r2SCAN+U gives IrSnCrO6 (space group P4_2nm, tetragonal) an effective density of states at the valence band edge at 300 K of 3e+20 cm⁻³, a splitting between the top valence band and the next same-spin band of 0.00 eV and an absolute VBM↑–VBM↓ separation of 0.03 eV.
r2SCAN+rVV10 gives amorphous Zr29.6Y4.4O65.9 (remark: a learned potential made the glass) a Cahill minimum lattice thermal conductivity at 300 K of 1.1 W/m·K, a high-temperature k_min from the Cahill model of 1.3 W/m·K, a v_L of 5.93 km s⁻¹ and a transverse sound velocity v_t of 3.08 km s⁻¹.